First-principles data

| formula | symmetry | system | functional | result |
|---|---|---|---|---|
| Zr6GaSi | #200 | - | PET-OMat-S (machine-learned potential) | bulk modulus B 98 GPa |
| Dy2O2(CN2) | #164 | hole-type charge carriers | r²SCAN + spin-orbit coupling | Seebeck coefficient at 300 K and a carrier concentration of 1e+18 cm⁻³ 723 uV/K; Seebeck coefficient at 300 K and a carrier concentration of 1e+19 cm⁻³ 524 uV/K; Seebeck coefficient at 300 K and a carrier concentration of 1e+20 cm⁻³ 327 uV/K; Seebeck coefficient at 300 K and a carrier concentration of 1e+21 cm⁻³ 138 uV/K |
| Rb2ZrMo3O12 | #15 | - | DFT-r2SCAN | heat of formation -2.5 eV atom⁻¹ |
| MgMn3Hg2Te6 | #5 | - | DFT-HSE06 | mean bond length between the Mn site and its 4 nearest neighbours 2.770 Å |